According to r2SCAN, Bi2InO4F (C2/m) has a unit cell volume of 225.1 Å³, a number of formula units Z of 2 and a volume per atom of 14.07 Å³. At the rVV10 level, Zr2TaS5Te (Cm) shows a unit-cell volume of 426.6 Å³ and a number of formula units Z of 2. According to rev-vdW-DF2, Mo2SSeTe2 (P3m1) has a cell volume of 132.7 Å³, a number of formula units Z of 1 and a volume per atom of 22.12 Å³. According to r2SCAN, Ga7Sb5Te3 (R3m) has a conventional cell volume (hexagonal axes, 45 atoms) of 1344 Å³. At the PBE level, U2W3Si4 (P21/c) shows a unit cell volume of 301.1 Å³ and a number of formula units Z of 2. At the PBEsol level, In3Al2N5 (Imm2) shows a cell volume of 265.1 Å³, a number of formula units Z of 2 and a volume per atom of 13.26 Å³. At the rev-vdW-DF2 level, SrAuSn2Si (I4mm) shows a volume of the conventional unit cell of 254.8 Å³, a number of formula units Z of 2 and a volume per atom of 25.48 Å³. According to PBEsol, NaHSe (R3m) has a unit cell volume (hexagonal axes) of 168.0 Å³ and a number of atoms in the cell of 9. According to PBEsol, YNb3C3 (P1) has a cell volume V of 285.2 Å³, a number of formula units Z of 3 and a volume per atom of 13.58 Å³. According to MACE-MPA-0 (machine-learned potential), ScAlO3 (R-3c) has a cell volume (hexagonal axes) of 289.4 Å³ and a number of formula units Z of 6. According to PBEsol, Mn3Pt5 (P2/m) has a volume of the conventional unit cell (8 atoms) of 113.8 Å³ and a volume per atom of 14.22 Å³. According to r2SCAN, Ca3NiCu2 (Pnma) has a unit cell volume of 558.7 Å³ and a number of atoms in the cell of 24. According to PBEsol, defect chalcopyrite HgGa2Se4 has a cell volume (Z = 2) of 356.6 Å³ and a volume per atom of 25.47 Å³. According to r2SCAN, Co3Al2Si3O12 (Ia-3d) has a volume of the conventional unit cell of 1498 Å³ and a number of atoms in the cell of 160. According to r2SCAN, VMnCo4Ge2 (P4/mmm) has a volume of the conventional unit cell of 93.52 Å³ and a number of atoms in the cell of 8. According to PBEsol, Ca6Mg2CuAg3 (I4mm) has a unit cell volume (Z = 2) of 616.9 Å³. According to GFN1-xTB (tight binding), 3C-GaP has a unit-cell volume of 180.2 Å³ and a number of atoms in the cell of 8. At the r2SCAN+rVV10 level, Hg6I5Cl (P3m1) shows a volume of the unit cell of 425.2 Å³ and a number of formula units Z of 1. At the PBEsol level, SnGeSi4C4 (Cm) shows a cell volume of 260.1 Å³ and a number of formula units Z of 2. At the r2SCAN+rVV10 level, LiHfS2 (R-3m) shows a unit-cell volume (hexagonal axes, Z = 3) of 204.2 Å³. At the r2SCAN level, TiV2Tc2 (I4/mmm) shows a unit cell volume of 139.7 Å³, a number of atoms in the cell of 10 and a volume per atom of 13.97 Å³. At the PET-OMAD-S (machine-learned potential) level, Sn3SiS8 (C2) shows a unit cell volume of 631.4 Å³ and a number of formula units Z of 2. At the r2SCAN level, NaVCoP2 (I-4m2) (remark: doubtful) shows a unit cell volume (10 atoms) of 148.9 Å³. At the optB86b-vdW level, SrAgSi (P63/mmc) shows a volume of the unit cell (Z = 2) of 149.4 Å³. At the LDA level, Cd5S2Se3 (I-4m2) shows a conventional cell volume of 524.7 Å³, a number of formula units Z of 2 and a volume per atom of 26.24 Å³. At the PET-OMAD-S (machine-learned potential) level, SnSi2O6 (C2/c) shows a unit cell volume (36 atoms) of 440.0 Å³ and a volume per atom of 12.22 Å³. According to PET-OMat-S (machine-learned potential), Pt4Pd2Ge3 (Amm2) has a volume of the unit cell (18 atoms) of 281.9 Å³ and a volume per atom of 15.66 Å³. At the rigid-ion Morse (force field) level, CaZrO3 (P3m1) shows a conventional cell volume (Z = 1) of 64.44 Å³. At the r2SCAN+rVV10 level, CsYZnSe3 (Cmcm) shows a unit cell volume of 712.6 Å³ and a number of formula units Z of 4. According to r2SCAN, MgBeC4 (P42/nnm) has a cell volume (12 atoms) of 162.7 Å³ and a volume per atom of 13.56 Å³. At the r2SCAN level, SrCu4P2 (R-3m) shows a volume of the conventional unit cell (hexagonal axes, Z = 3) of 328.2 Å³. At the SevenNet-0+D3(BJ) (machine-learned potential) level, BiSbTe3 (R3m) shows a conventional cell volume (hexagonal axes) of 486.6 Å³ and a number of atoms in the cell of 15.